Calculated properties

When Cs2Cu2TiSe4 in P42/mcm is calculated with r2SCAN+rVV10, the rms displacement at 298 K (Cs, c) is 0.132 Å, the rms displacement at 298 K (Cs, perpendicular to c) is 0.129 Å, the rms displacement at 298 K (Cu, c) is 0.135 Å, the rms displacement at 298 K (Cu, perpendicular to c) is 0.117 Å, the rms displacement at 298 K (Ti, c) is 0.097 Å and the rms displacement at 298 K (Ti, perpendicular to c) is 0.086 Å.
When BaZnSi3O8 in P-1 is calculated with r2SCAN meta-GGA, the rms displacement at 298 K (Ba, a) is 0.127 Å, the rms displacement at 298 K (Ba, b) is 0.091 Å, the rms displacement at 298 K (Ba, c) is 0.118 Å, the rms displacement at 298 K (Zn, a) is 0.096 Å, the rms displacement at 298 K (Zn, b) is 0.088 Å and the rms displacement at 298 K (Zn, c) is 0.084 Å.
When CuIn5Te8 in P-42m is calculated with r2SCAN+rVV10, the rms displacement at 298 K (Cu, c) is 0.146 Å, the rms displacement at 298 K (Cu, perpendicular to c) is 0.161 Å, the rms displacement at 298 K (In, c) is 0.129 Å, the rms displacement at 298 K (In, perpendicular to c) is 0.129 Å, the rms displacement at 298 K (Te, c) is 0.121 Å and the rms displacement at 298 K (Te, perpendicular to c) is 0.129 Å.
We ran r2SCAN meta-GGA on LiMgPO4 in Pnma and found that its rms displacement at 298 K (P, a) is 0.063 Å, its rms displacement at 298 K (P, b) is 0.065 Å, its rms displacement at 298 K (P, c) is 0.059 Å, its rms displacement at 298 K (O, a) is 0.081 Å, its rms displacement at 298 K (O, b) is 0.082 Å and its rms displacement at 298 K (O, c) is 0.075 Å.
We ran r2SCAN+U on MnSnGeO6 in P4_2nm and found that its rms displacement at 298 K (Mn, c) is 0.046 Å, its rms displacement at 298 K (Mn, perpendicular to c) is 0.051 Å, its rms displacement at 298 K (Sn, c) is 0.046 Å, its rms displacement at 298 K (Sn, perpendicular to c) is 0.054 Å, its rms displacement at 298 K (Ge, c) is 0.047 Å and its rms displacement at 298 K (Ge, perpendicular to c) is 0.055 Å.
We ran r2SCAN+rVV10 on K3VS4 in Pnma and found that its rms displacement at 298 K (S, a) is 0.138 Å, its rms displacement at 298 K (S, b) is 0.161 Å and its rms displacement at 298 K (S, c) is 0.149 Å.
We ran r2SCAN meta-GGA on AuSiAs in C2 and found that its rms displacement at 298 K (As, a) is 0.092 Å, its rms displacement at 298 K (As, b) is 0.073 Å and its rms displacement at 298 K (As, c) is 0.069 Å.
We ran r2SCAN meta-GGA on Ca2SnIrO6 in P2_1/c and found that its rms displacement at 298 K (Ir, a) is 0.052 Å, its rms displacement at 298 K (Ir, b) is 0.049 Å, its rms displacement at 298 K (Ir, c) is 0.051 Å, its rms displacement at 298 K (O, a) is 0.080 Å, its rms displacement at 298 K (O, b) is 0.080 Å and its rms displacement at 298 K (O, c) is 0.083 Å.
When K3Tb(PO4)2 in P2_1/m is calculated with r2SCAN meta-GGA, the rms displacement at 298 K (K, a) is 0.110 Å, the rms displacement at 298 K (K, b) is 0.123 Å, the rms displacement at 298 K (K, c) is 0.107 Å, the rms displacement at 298 K (Tb, a) is 0.078 Å, the rms displacement at 298 K (Tb, b) is 0.080 Å and the rms displacement at 298 K (Tb, c) is 0.074 Å.
We ran r2SCAN meta-GGA on YNbRh2Bi2 in Pmn2_1 and found that its rms displacement at 298 K (Rh, a) is 0.073 Å, its rms displacement at 298 K (Rh, b) is 0.074 Å, its rms displacement at 298 K (Rh, c) is 0.073 Å, its rms displacement at 298 K (Bi, a) is 0.072 Å, its rms displacement at 298 K (Bi, b) is 0.074 Å and its rms displacement at 298 K (Bi, c) is 0.071 Å.
We ran r2SCAN meta-GGA on SrAgScSe2S in Cmcm and found that its rms displacement at 298 K (S, a) is 0.092 Å, its rms displacement at 298 K (S, b) is 0.105 Å and its rms displacement at 298 K (S, c) is 0.116 Å.
We ran r2SCAN meta-GGA on Pb2MgWO6 in Pnma and found that its rms displacement at 298 K (Pb, a) is 0.099 Å, its rms displacement at 298 K (Pb, b) is 0.119 Å, its rms displacement at 298 K (Pb, c) is 0.096 Å, its rms displacement at 298 K (Mg, a) is 0.081 Å, its rms displacement at 298 K (Mg, b) is 0.072 Å and its rms displacement at 298 K (Mg, c) is 0.084 Å.
We ran r2SCAN+rVV10 on BaSr3S4 in Cmmm and found that its rms displacement at 298 K (S, a) is 0.095 Å, its rms displacement at 298 K (S, b) is 0.096 Å and its rms displacement at 298 K (S, c) is 0.095 Å.
When Na2B2S5 in Pnma is calculated with r2SCAN meta-GGA, the rms displacement at 298 K (Na, a) is 0.206 Å, the rms displacement at 298 K (Na, b) is 0.181 Å, the rms displacement at 298 K (Na, c) is 0.247 Å, the rms displacement at 298 K (B, a) is 0.144 Å, the rms displacement at 298 K (B, b) is 0.164 Å and the rms displacement at 298 K (B, c) is 0.148 Å.
We ran r2SCAN meta-GGA on Zn2TeS in P-4m2 and found that its rms displacement at 298 K (Zn, c) is 0.114 Å, its rms displacement at 298 K (Zn, perpendicular to c) is 0.116 Å, its rms displacement at 298 K (Te, c) is 0.097 Å, its rms displacement at 298 K (Te, perpendicular to c) is 0.099 Å, its rms displacement at 298 K (S, c) is 0.100 Å and its rms displacement at 298 K (S, perpendicular to c) is 0.098 Å.
We ran r2SCAN+rVV10 on Ba2AlGeP in P2_1/m and found that its rms displacement at 298 K (Ge, a) is 0.124 Å, its rms displacement at 298 K (Ge, b) is 0.097 Å, its rms displacement at 298 K (Ge, c) is 0.139 Å, its rms displacement at 298 K (P, a) is 0.109 Å, its rms displacement at 298 K (P, b) is 0.112 Å and its rms displacement at 298 K (P, c) is 0.117 Å.
We ran r2SCAN meta-GGA on HoCr6Ge6 in Amm2 and found that its rms displacement at 298 K (Ge, a) is 0.063 Å, its rms displacement at 298 K (Ge, b) is 0.087 Å and its rms displacement at 298 K (Ge, c) is 0.085 Å.
We ran r2SCAN meta-GGA on Rb2MoO3(SeO3) in Pnma and found that its rms displacement at 298 K (Rb, a) is 0.134 Å, its rms displacement at 298 K (Rb, b) is 0.138 Å, its rms displacement at 298 K (Rb, c) is 0.150 Å, its rms displacement at 298 K (Mo, a) is 0.087 Å, its rms displacement at 298 K (Mo, b) is 0.099 Å and its rms displacement at 298 K (Mo, c) is 0.103 Å.
We ran r2SCAN+U on CaFe2Sb2(PO4)6 in R-3 and found that its rms displacement at 298 K (P, c) is 0.068 Å, its rms displacement at 298 K (P, perpendicular to c) is 0.066 Å, its rms displacement at 298 K (O, c) is 0.102 Å and its rms displacement at 298 K (O, perpendicular to c) is 0.096 Å.
When orthorhombic TiNiSi in Pnma is calculated with r2SCAN meta-GGA, the rms displacement at 298 K (Ti, a) is 0.060 Å, the rms displacement at 298 K (Ti, b) is 0.065 Å, the rms displacement at 298 K (Ti, c) is 0.061 Å, the rms displacement at 298 K (Ni, a) is 0.063 Å, the rms displacement at 298 K (Ni, b) is 0.063 Å and the rms displacement at 298 K (Ni, c) is 0.061 Å.
When Sr2ScAlS5 in Cmc2_1 is calculated with r2SCAN meta-GGA, the rms displacement at 298 K (Sr, a) is 0.087 Å, the rms displacement at 298 K (Sr, b) is 0.115 Å, the rms displacement at 298 K (Sr, c) is 0.113 Å, the rms displacement at 298 K (Sc, a) is 0.085 Å, the rms displacement at 298 K (Sc, b) is 0.092 Å and the rms displacement at 298 K (Sc, c) is 0.096 Å.
We ran r2SCAN meta-GGA on YPt2Si2 in P4/nmm and found that its rms displacement at 298 K (Y, c) is 0.079 Å, its rms displacement at 298 K (Y, perpendicular to c) is 0.077 Å, its rms displacement at 298 K (Pt, c) is 0.078 Å, its rms displacement at 298 K (Pt, perpendicular to c) is 0.078 Å, its rms displacement at 298 K (Si, c) is 0.074 Å and its rms displacement at 298 K (Si, perpendicular to c) is 0.080 Å.
We ran r2SCAN+rVV10 on gamma-ZnCl2 and found that its rms displacement at 298 K (Zn, c) is 0.170 Å, its rms displacement at 298 K (Zn, perpendicular to c) is 0.136 Å, its rms displacement at 298 K (Cl, c) is 0.156 Å and its rms displacement at 298 K (Cl, perpendicular to c) is 0.152 Å.
We ran r2SCAN+rVV10 on Ba3InSe4Br in I4/mcm and found that its rms displacement at 298 K (Ba, c) is 0.133 Å, its rms displacement at 298 K (Ba, perpendicular to c) is 0.118 Å, its rms displacement at 298 K (In, c) is 0.088 Å, its rms displacement at 298 K (In, perpendicular to c) is 0.110 Å, its rms displacement at 298 K (Se, c) is 0.109 Å and its rms displacement at 298 K (Se, perpendicular to c) is 0.134 Å.
We ran r2SCAN meta-GGA on Ho2O2(CN2) in P-3m1 and found that its rms displacement at 298 K (N, c) is 0.073 Å and its rms displacement at 298 K (N, perpendicular to c) is 0.108 Å.
We ran r2SCAN meta-GGA on EuIrGe2 in Cmcm and found that its rms displacement at 298 K (Ge, a) is 0.114 Å, its rms displacement at 298 K (Ge, b) is 0.088 Å and its rms displacement at 298 K (Ge, c) is 0.092 Å.
When WTeSe in C2/m is calculated with r2SCAN+rVV10, the rms displacement at 298 K (W, a) is 0.085 Å, the rms displacement at 298 K (W, b) is 0.074 Å, the rms displacement at 298 K (W, c) is 0.060 Å, the rms displacement at 298 K (Te, a) is 0.089 Å, the rms displacement at 298 K (Te, b) is 0.081 Å and the rms displacement at 298 K (Te, c) is 0.073 Å.
When Lu2Si2O7 in P4_32_12 is calculated with r2SCAN meta-GGA, the rms displacement at 298 K (Lu, c) is 0.061 Å, the rms displacement at 298 K (Lu, perpendicular to c) is 0.060 Å, the rms displacement at 298 K (Si, c) is 0.061 Å, the rms displacement at 298 K (Si, perpendicular to c) is 0.058 Å, the rms displacement at 298 K (O, c) is 0.078 Å and the rms displacement at 298 K (O, perpendicular to c) is 0.078 Å.
We ran r2SCAN meta-GGA on AgAlSi3O8 in P-1 and found that its rms displacement at 298 K (Ag, a) is 0.193 Å, its rms displacement at 298 K (Ag, b) is 0.169 Å, its rms displacement at 298 K (Ag, c) is 0.203 Å, its rms displacement at 298 K (Al, a) is 0.078 Å, its rms displacement at 298 K (Al, b) is 0.091 Å and its rms displacement at 298 K (Al, c) is 0.079 Å.
We ran r2SCAN meta-GGA on MgZnPdO4 in Imma and found that its rms displacement at 298 K (Mg, a) is 0.069 Å, its rms displacement at 298 K (Mg, b) is 0.070 Å, its rms displacement at 298 K (Mg, c) is 0.072 Å, its rms displacement at 298 K (Zn, a) is 0.087 Å, its rms displacement at 298 K (Zn, b) is 0.066 Å and its rms displacement at 298 K (Zn, c) is 0.075 Å.
When Sr3In2P4 in Pnnm is calculated with r2SCAN+rVV10, the rms displacement at 298 K (Sr, a) is 0.123 Å, the rms displacement at 298 K (Sr, b) is 0.097 Å, the rms displacement at 298 K (Sr, c) is 0.090 Å, the rms displacement at 298 K (In, a) is 0.098 Å, the rms displacement at 298 K (In, b) is 0.086 Å and the rms displacement at 298 K (In, c) is 0.094 Å.
When Cu2HfTe2Se in C2/m is calculated with r2SCAN meta-GGA, the rms displacement at 298 K (Te, a) is 0.092 Å, the rms displacement at 298 K (Te, b) is 0.098 Å, the rms displacement at 298 K (Te, c) is 0.089 Å, the rms displacement at 298 K (Se, a) is 0.097 Å, the rms displacement at 298 K (Se, b) is 0.093 Å and the rms displacement at 298 K (Se, c) is 0.098 Å.